Q: What does r2SCAN+rVV10 with HSE06 band edges give for Nb_Hf in alpha-HfMo2O8 (site 4f at 1/3 2/3 0.03)?
A: The (+/0) thermodynamic transition level above the valence band edge is 3.54 eV, the (+/0) thermodynamic transition level below the conduction band edge is 1.12 eV, the (0/-) thermodynamic transition level above the valence band edge is 4.22 eV and the (0/-) thermodynamic transition level below the conduction band edge is 0.44 eV.